Simulation summary

Mg3HgS4 [Pmn21], (010) surface, ending in MgHgS2 over Mg2S2 by r2SCAN meta-GGA -> surface energy 0.45 J/m2
Cs1 Gd1 S2 [P63/mmc] by DFT (PBEsol) -> lowest optical phonon at the zone centre (negative if imaginary) 36.80 cm⁻¹
C12H18Cl4N2 [P-1] by r2SCAN+rVV10 shifted to the HSE06 gap -> refractive index at 589 nm (at 44° from b) 1.63, refractive index at 589 nm (at 33° from c) 1.72, refractive index at 589 nm (at 46° from a) 1.76
Ni2AuIn2 [P3m1] by PET-OMat-S (machine-learned potential) -> lowest optical phonon at the zone centre (negative if imaginary) 80.15 cm⁻¹
C4H8CuO6 [P-1] by r2SCAN+rVV10 -> gap slope with pressure -5.9 meV/GPa, calculated gap slope with log volume 0.12 eV, calculated least direct gap slope with log volume 0.13 eV, log moment slope with log volume 0.01, hydrostatic bulk modulus 21.1 GPa
NiAs-type zirconium monotelluride by WC (remark: doubtful) -> mean Fermi velocity 3.229 10⁵ m/s
4H-Ag [P63/mmc], -1% biaxial strain in the (0001) plane by HSE06 hybrid DFT -> lowest optical phonon at the zone centre (negative if imaginary) 42.82 cm⁻¹
Mg2 N3 Nb1 [C2/c], lattice parameters set to Mg2SbN3 values by HSE06 hybrid DFT -> calculated smallest direct gap 3.031 eV
Be2 Se1 Te1 [P-4m2], hole-type charge carriers by HSE06 with spin–orbit coupling -> highest power factor over relaxation time (with a coefficient of at least 100 microvolt per K, 300 K) 3.6 ×10¹⁰ W/(m K² s), highest power factor over relaxation time (with a coefficient of at least 100 microvolt per K, 600 K) 19 ×10¹⁰ W/(m K² s), highest power factor over relaxation time (with a coefficient of at least 100 microvolt per K, 900 K) 41 ×10¹⁰ W/(m K² s)
As4 Cu1 H10 O16 [P-1] by r2SCAN+rVV10 shifted to the HSE06 gap -> onset of direct absorption at 1 per μm 4.83 eV, calculated onset above band gap 0.23 eV, onset of direct absorption at 10 per μm 6.11 eV, direct absorption at 589 nm 0.00 per μm, efficiency of an ideal solar cell 0.5 μm thick by direct absorption 0.0 %
MgHf4S8 [C2/m] by r2SCAN meta-GGA -> calculated band gap 0.00 eV
tetradymite-type Hf2PTe2 by r2SCAN meta-GGA -> superconducting temperature at other mu star (0.10) 0.41 K, superconducting temperature at other mu star (0.16) 0.00 K
Al4N3P [Pm] by HSE06 hybrid DFT -> calculated widest gap near the Fermi level 1.449 eV, calculated gap between filled and empty levels 1.449 eV
As4 Hg1 Mg1 Sn2 [I-4] by r2SCAN with spin–orbit coupling -> valence spin splitting 0.00 meV, valence spin splitting coefficient α 0.06 eV Å, conduction spin splitting 1 meV, conduction spin splitting coefficient α 0.62 eV Å
B2 VTc(100)/monoclinic Bi2Se3O10(11-1) by r2SCAN+rVV10 -> shortest distance across 1.81 Å, interface dipole -1.25 eV
Hg1 O2 Zn1 [C2/c] by HSE06 hybrid DFT -> volume 13.4 Å³/atom